First-principles data

Q: What does HSE06 hybrid DFT give for rutile tungsten(IV) oxide?
A: The cell volume V (6 atoms) is 65.20 Å³.

Task: estimate the r2SCAN meta-GGA result for NbRhAl [P63/mmc, No. 194].
Answer: unit-cell volume (6 atoms) 91.20 Å³

Task: estimate the SOGGA result for CuCdGaS3 [Cm].
Answer: unit-cell volume 240.5 Å³ and number of atoms in the cell 12

Q: What does r2SCANh give for SrZnTeO5 [C2/c, No. 15]?
A: The unit cell volume (32 atoms) is 430.7 Å³ and the volume per atom is 13.46 Å³.

Task: estimate the r2SCAN+rVV10 result for Y4SbPSe2 [P2/m, No. 10].
Answer: cell volume V (8 atoms) 199.6 Å³

Q: What does r2SCAN+rVV10 give for Sb2O [R-3m, No. 166]?
A: The conventional cell volume (hexagonal axes, Z = 3) is 261.6 Å³.

Task: estimate the r2SCAN meta-GGA result for cubic argentous oxide.
Answer: unit-cell volume 107.4 Å³ and number of atoms in the cell 6

Task: estimate the DFT (PBEsol) result for Cr2Fe [P-3m1, No. 164].
Answer: unit cell volume (Z = 1) 33.02 Å³

Task: estimate the r2SCAN meta-GGA result for Ti3Ru2Rh [P4/mmm, No. 123].
Answer: conventional cell volume 87.00 Å³ and number of formula units Z 1

Task: estimate the DFT (PBE) result for CaZnOS [P63mc].
Answer: unit cell volume (Z = 2) 141.7 Å³

Task: estimate the HSE06 hybrid DFT result for CaNbOsGa [F-43m, No. 216].
Answer: unit-cell volume (Z = 4) 269.3 Å³ and volume per atom 16.83 Å³

Task: estimate the r2SCAN+U result for SrCoSbO5 [C2/c].
Answer: unit cell volume 428.8 Å³ and number of atoms in the cell 32

Q: What does optB88-vdW give for HgZn3STe3 [R3m]?
A: The unit cell volume (hexagonal axes) is 686.5 Å³ and the number of formula units Z is 3.

Task: estimate the r2SCAN meta-GGA result for KNaPH [P3m1].
Answer: unit-cell volume (Z = 1) 92.25 Å³

Q: What does HSE06+D3(BJ) give for Nb3VSe8 [P-6m2, No. 187]?
A: The unit cell volume (12 atoms) is 240.7 Å³.

Q: What does HSE06 hybrid DFT give for Na3EuBi2S6 [C2/m, No. 12]?
A: The unit cell volume is 571.6 Å³, the number of atoms in the cell is 24 and the volume per atom is 23.82 Å³.

Q: What does r2SCAN meta-GGA give for Ta7Nb2InS2 [P4/mmm]?
A: The cell volume is 232.3 Å³ and the number of formula units Z is 1.

Q: What does r2SCAN meta-GGA give for TiPdTe4 [P-3m1, No. 164]?
A: The unit cell volume is 166.2 Å³, the number of formula units Z is 1 and the volume per atom is 27.70 Å³.

Q: What does LAK give for K2Na2HgAs2 [R-3m, No. 166]?
A: The conventional cell volume (hexagonal axes) is 710.6 Å³ and the number of formula units Z is 3.

Task: estimate the DFT (PBEsol) result for YNi2Al3 [P6/mmm, No. 191].
Answer: unit cell volume 279.1 Å³, number of formula units Z 3 and volume per atom 15.50 Å³

Q: What does r2SCAN+rVV10 give for RbNaSe [P4/nmm]?
A: The cell volume V (Z = 2) is 182.2 Å³.

Task: estimate the DFT (PBEsol) result for Ca2Ni4Al3Ga [C222].
Answer: unit cell volume 324.9 Å³ and number of atoms in the cell 20

Task: estimate the r2SCAN meta-GGA result for Ba4InGa5Si2 [Imm2, No. 44].
Answer: unit cell volume 692.6 Å³ and number of atoms in the cell 24

Task: estimate the DFT (PBE) result for GaAl2P2As [P3m1].
Answer: cell volume (6 atoms) 131.4 Å³

Q: What does SevenNet-0 (machine-learned potential) give for CoCuSn6 [R-3, No. 148]?
A: The volume of the conventional unit cell (hexagonal axes) is 568.6 Å³ and the number of formula units Z is 3.

Q: What does HSE06 hybrid DFT give for B2 RhGa [Pm-3m, No. 221]?
A: The volume of the unit cell is 26.96 Å³ and the number of atoms in the cell is 2.

Q: What does MACE-MPA-0 (machine-learned potential) give for Pr2S2Te [I4/mmm, No. 139]?
A: The volume of the conventional unit cell (Z = 2) is 308.1 Å³.

Q: What does PET-OMat-S (machine-learned potential) give for CsNa2Au3Sb2 [R-3m, No. 166]?
A: The unit-cell volume (hexagonal axes) is 708.1 Å³ and the number of formula units Z is 3.

Task: estimate the LCBOP (force field) result for lonsdaleite (C) [P63/mmc].
Answer: unit cell volume 22.69 Å³ and number of atoms in the cell 4

Q: What does optB88-vdW give for VTaC2 [P4/mmm]?
A: The volume of the conventional unit cell (Z = 1) is 41.05 Å³.

Q: What does r2SCAN+rVV10 give for Nb2Fe2SnTe [I-42d, No. 122]?
A: The volume of the conventional unit cell (24 atoms) is 413.3 Å³.

Task: estimate the DFT (PBEsol) result for Mg2HgZn5Te8 [P3m1, No. 156].
Answer: cell volume (16 atoms) 479.9 Å³